HSE06 + spin-orbit coupling gives conduction-band electrons in Ca₂SnTe₃ (No. 71) a S at carrier concentration 1e+18 cm⁻³ and T = 300 K of -500 uV/K, a S at carrier concentration 1e+19 cm⁻³ and T = 300 K of -306 uV/K, a S at carrier concentration 1e+20 cm⁻³ and T = 300 K of -132 uV/K and a S at carrier concentration 1e+21 cm⁻³ and T = 300 K of -23 uV/K.
r2SCAN+rVV10 predicts that La₁₀Tc₂Br₁₅ (No. 2) has a mean Bader atomic volume of lanthanum of 24.3 Å^3, a mean Bader atomic volume of technetium of 33.4 Å^3 and a mean Bader atomic volume of bromine of 41.2 Å^3.
AM05 predicts that a neutral Hg monovacancy (V_{Hg}) in MgSn₂HgTe₄ (No. 10) (32-atom host supercell, chemical potentials taken from the elemental phases) (remark: doubtful: it includes the strain energy of another functional's geometry) has an E_f of 0.17 eV.
r2SCAN+rVV10 gives Na₃CeSc₃Se₈ (No. 166) a hole effective mass in the ab plane of 0.71 m_e and a hole mass parallel to the c-axis of 9.7 m_e.